When cristobalite-type BAsO4 (space group I-4) is calculated with r2SCAN meta-GGA, the lattice thermal conductivity in its best direction at 300 K by the Boltzmann equation in r2SCAN is 41.74 W/(m K). When tetragonal Ta2Co2InSb (space group P-4m2, #115) (temperature: 300) is calculated with r2SCAN+rVV10, the lattice thermal conductivity in its best direction at 300 K by the Boltzmann equation in r2SCAN is 20.13 W/(m K), the mean lattice thermal conductivity with one isotope of each element at 300 K by the Boltzmann equation in r2SCAN is 19.78 W/(m K), the share of the heat-carrying phonons' scattering that is by four-phonon collisions at 300 K by the Boltzmann equation in r2SCAN is 3.2 %, the free path beyond which half of the heat is carried at 300 K by the Boltzmann equation in r2SCAN is 51.7 nm, the lattice thermal conductivity along a at 300 K by the Boltzmann equation in r2SCAN is 20.13 W/(m K) and the lattice thermal conductivity along b at 300 K by the Boltzmann equation in r2SCAN is 20.13 W/(m K).